DFT results

With hybrid DFT (HSE06), we obtain for Cl substituting for O in amorphous ZnSnO3 (⟨…⟩ over sites) (remark: this method failed its lab check; a learned potential made the glass; only 3 of 6 sites gave a value) a (0/−1) thermodynamic transition level above the valence band edge of 2.51 eV and a (0/−1) thermodynamic transition level below the conduction band edge of 0.02 eV.